{"compound": "Ta0.75Nb0.25ON", "space_group": "P2_1/c, #14", "system": "random solid solution", "method": "r2SCAN meta-GGA", "mean nearest neighbour distances (Ta–O) [Å]": 2.07, "mean nearest neighbour distances (Ta–N) [Å]": 2.10, "mean nearest neighbour distances (Nb–O) [Å]": 2.09, "mean nearest neighbour distances (Nb–N) [Å]": 2.10}
{"compound": "Si0.5Ge1.5ON2", "space_group": "Cmc2_1, #36", "system": "random solid solution", "method": "r2SCAN meta-GGA", "mean nearest neighbour distances (Si–O) [Å]": 1.63, "mean nearest neighbour distances (Si–N) [Å]": 1.74, "mean nearest neighbour distances (Ge–O) [Å]": 1.76, "mean nearest neighbour distances (Ge–N) [Å]": 1.82}
{"compound": "Ga0.378In0.622Sb", "space_group": "F-43m, #216", "system": "random solid solution", "method": "r2SCAN+rVV10", "mean nearest neighbour distances (Ga–Sb) [Å]": 2.67, "mean nearest neighbour distances (In–Sb) [Å]": 2.81}
{"compound": "YDyO3", "space_group": "Ia-3, #206", "system": "random solid solution", "method": "r2SCAN meta-GGA", "mean nearest neighbour distances (Y–O) [Å]": 2.28, "mean nearest neighbour distances (Dy–O) [Å]": 2.28}
{"compound": "ZnSnAs0.208P1.792", "space_group": "I-42d, #122", "system": "random solid solution", "method": "r2SCAN+rVV10", "mean nearest neighbour distances (Zn–As) [Å]": 2.45, "mean nearest neighbour distances (Zn–P) [Å]": 2.37, "mean nearest neighbour distances (Sn–As) [Å]": 2.59, "mean nearest neighbour distances (Sn–P) [Å]": 2.52}
{"compound": "Au0.492Pt0.508", "space_group": "Fm-3m, #225", "system": "random solid solution", "method": "r2SCAN meta-GGA", "mean nearest neighbour distances (Au–Au) [Å]": 2.86, "mean nearest neighbour distances (Au–Pt) [Å]": 2.86, "mean nearest neighbour distances (Pt–Pt) [Å]": 2.82}
{"compound": "Co1.5Ni0.5MnSn", "space_group": "Fm-3m, #225", "system": "random solid solution", "method": "r2SCAN meta-GGA", "mean nearest neighbour distances (Co–Mn) [Å]": 2.59, "mean nearest neighbour distances (Co–Sn) [Å]": 2.59, "mean nearest neighbour distances (Ni–Mn) [Å]": 2.61, "mean nearest neighbour distances (Ni–Sn) [Å]": 2.61}
{"compound": "GaP0.923N0.077", "space_group": "F-43m, #216", "system": "random solid solution", "method": "r2SCAN meta-GGA", "mean nearest neighbour distances (Ga–P) [Å]": 2.36, "mean nearest neighbour distances (Ga–N) [Å]": 2.05}